Fe4Ni5Sn9 [Cmmm] was studied in r2SCAN meta-GGA, where its atomic volume equals 17.6 Å^3/atom.

Within r2SCAN+rVV10 with HSE06 band edges, a LaPd3(111)/FeP2(001) stack (remark: this method failed a lab check: a barrier's change between two metals on one substrate) is found to have a barrier height ΦBn of 0.70 eV and a barrier height ΦBp of 0.92 eV.